Computed values

Calculations on Mg3Sb2 (P213) (temperature: 300, bands: hse06, carriers: electrons, doping: 19) with strained cells' levels (r²SCAN, without spin-orbit coupling) yield a deformation potential constant E1 for electrons of 0.9 eV.
Calculations on PbSnO3 (R-3) with strained cells' levels (r²SCAN, without spin-orbit coupling) yield a deformation potential constant E1 for electrons of 1.8 eV.
With strained cells' levels (r²SCAN, without spin-orbit coupling), we obtain for orthorhombic TaCu₃Po₄ (Fmm2, orthorhombic) a deformation potential constant E1 for electrons of 0.8 eV.